| compound | space group | theory | remark | result |
|---|---|---|---|---|
| NaNi2O4 | Pc | r²SCAN+U | - | conventional cell volume 307.4 Å³; number of formula units Z 4; volume per atom 10.98 Å³ |
| rhombohedral AgAlSSe | R3m, #160 | LDA | - | unit cell volume (hexagonal axes) 267.5 Å³; number of formula units Z 3 |
| monoclinic Ge4SnSiN8 | Pm, #6 | PBEsol | - | unit cell volume 178.3 Å³; number of formula units Z 1 |
| orthorhombic CeTe3 | Cmcm, #63 | r2SCAN | - | unit cell volume 520.2 Å³; number of atoms in the cell 16; volume per atom 32.51 Å³ |
| trigonal InAl2PN2 | P3m1, #156 | r2SCAN | - | volume of the conventional unit cell (Z = 1) 90.49 Å³; volume per atom 15.08 Å³ |
| rhombohedral RbBiTe2 | R-3m, #166 | r²SCAN+rVV10 | - | cell volume V (hexagonal axes, 12 atoms) 459.0 Å³ |
| trigonal K2CuCoH6 | P-3m1, #164 | PBEsol | - | unit cell volume 123.9 Å³; number of atoms in the cell 10 |
| Ta2NbPt3 | Pmma | r2SCAN | - | cell volume 193.9 Å³; number of atoms in the cell 12 |
| orthorhombic Y2PtGa | Amm2, #38 | r2SCAN | - | unit-cell volume (Z = 2) 182.6 Å³ |
| tetragonal Ni2InSnBi2 | P42/mcm, #132 | HSE06 | - | unit cell volume 262.4 Å³; number of atoms in the cell 12; volume per atom 21.87 Å³ |
| Cs3KW2S8 | Pbcn | HSE06+D3 | - | unit cell volume 1732 Å³; number of formula units Z 4 |
| orthorhombic V2Mo2Ge3Si5 | Amm2, #38 | r2SCAN | - | volume of the conventional unit cell 328.0 Å³; number of formula units Z 2 |
| cubic Hg3Sb | Pm-3m, #221 | LDA | - | volume of the conventional unit cell (Z = 1) 91.33 Å³ |
| tetragonal Na2HgO2 | I4/mmm, #139 | SevenNet-0 (machine-learned potential) | - | unit cell volume 162.3 Å³; number of atoms in the cell 10 |
| tetragonal Cd4S2TeSe | I-42m, #121 | PBE | - | unit cell volume 476.4 Å³; number of formula units Z 2 |
| TiS | P63/mmc | PBE | - | unit cell volume (Z = 2) 59.51 Å³ |
| orthorhombic HfVSi4 | Amm2, #38 | PET-OMAD-S (machine-learned potential) | - | unit-cell volume (12 atoms) 171.8 Å³; volume per atom 14.32 Å³ |
| monoclinic InAl2PAs2 | C2/m, #12 | r2SCAN | - | unit cell volume (Z = 2) 228.2 Å³; volume per atom 19.01 Å³ |
| rhombohedral BiSc3(BO3)4 | R3, #146 | r2SCAN | - | volume of the conventional unit cell (hexagonal axes) 659.4 Å³; number of atoms in the cell 60 |
| monoclinic BaAu2BiSb | P21/m, #11 | r²SCAN+rVV10 | - | volume of the conventional unit cell (10 atoms) 272.1 Å³; volume per atom 27.21 Å³ |
| tetragonal Ta5Sn3 | I4/mcm, #140 | PET-MAD-S 1.6 (machine-learned potential) | - | conventional cell volume (Z = 4) 611.2 Å³ |
| monoclinic HgMoO4 | C2/c, #15 | LDA | doubtful: it relaxed to a cell whose proportions differ from the given one's by over 8% | conventional cell volume 309.2 Å³; number of atoms in the cell 24 |
| hexagonal PdNiSi | P-62m, #189 | PBEsol | - | conventional cell volume (Z = 3) 110.8 Å³; volume per atom 12.31 Å³ |
| orthorhombic Ga5NPAs3 | Imm2, #44 | MACE-MPA-0 (machine-learned potential) | - | volume of the conventional unit cell 406.3 Å³; number of atoms in the cell 20 |